DFT results

According to DFT (PBEsol), the gallium aluminum nitride GaAl$_{4}$N$_{5}$ [R3m] has a volume of the unit cell (hexagonal axes) of 319.9 Å³ and a number of atoms in the cell of 30.
At the rVV10 level, HfSn2S2Se4 [C2/m] shows a unit-cell volume (18 atoms) of 465.7 Å³.
According to rev-vdW-DF2, the indium tin chloride InSnCl$_{3}$ [R$\bar{3}$] has a unit cell volume (hexagonal axes, Z = 6) of 927.9 Å³.
According to TM, WNi$_{3}$ intermetallic [Pmmn] has a conventional cell volume of 92.59 Å³ and a number of atoms in the cell of 8.
According to r2SCAN meta-GGA, the sodium palladium oxide Na$_{2}$PdO$_{2}$ [Cmc2$_{1}$] has a conventional cell volume of 257.6 Å³, a number of atoms in the cell of 20 and a volume per atom of 12.88 Å³.
According to r²SCAN+rVV10, Sn$_{2}$ZrS$_{4}$Se$_{2}$ [P3m1] has a unit cell volume (Z = 1) of 215.1 Å³.
At the r²SCAN+U level, the iron titanium vanadium oxide FeTi$_{2}$VO$_{7}$ [P2$_{1}$/c] shows a conventional cell volume (44 atoms) of 458.5 Å³.
At the AM05 level, La3YO [Pm-3m] shows a unit-cell volume (5 atoms) of 132.9 Å³.
According to MACE-MPA-0 (machine-learned potential), the lanthanum scandium oxide LaScO$_{3}$ [R$\bar{3}$c] has a volume of the conventional unit cell (hexagonal axes, Z = 6) of 404.6 Å³.
At the HSE06 hybrid DFT level, CdSbSe$_{2}$I [C2/m] shows a unit cell volume (Z = 4) of 596.5 Å³.
According to DFT (PBE), Cs$_{2}$Sn$_{2}$Br$_{3}$I$_{3}$ [Pmmm] has a unit cell volume of 457.6 Å³ and a number of formula units Z of 1.
According to DFT (PBEsol), AuGa [I41/amd] has a unit cell volume (8 atoms) of 134.6 Å³ and a volume per atom of 16.82 Å³.